compound & symmetry & case & theory & result \\
\hline
Cu2ZnSnS4 & I-42m & interstitial Si & r²SCAN, against HSE06's band edges & donor CTL below the CB minimum 0.71 eV; deepest defect level measured from the nearest band edge 0.44 eV \\
BaLaGa3O7 & Cmm2 & interstitial Cl & r²SCAN, against HSE06's band edges & donor CTL below the CB minimum 3.88 eV; deepest defect level measured from the nearest band edge 1.27 eV; acceptor CTL w.r.t. VBM 1.27 eV \\
orthorhombic bismuth tantalate & - & bismuth-site zinc (Zn$_{Bi}$) & r²SCAN, against HSE06's band edges & donor CTL below the CB minimum 3.78 eV; acceptor CTL w.r.t. VBM 0.67 eV; deepest defect level measured from the nearest band edge 0.67 eV \\